First-principles data

Q: What does the study of a defect in HSE06 (with r2SCAN's lattice and size correction) give for Hf on Al's site in ZnGaAl2SiN5 (P21)?
A: The ionisation energy of the Hf donor (E_CBM − E_D) from HSE06 is 0.36 eV, the defect acceptor ionization energy E_A − E_V calculated with HSE06 is 4.64 eV and the ionisation energy of the defect's deepest level with respect to the nearer band edge (HSE06) is 0.36 eV.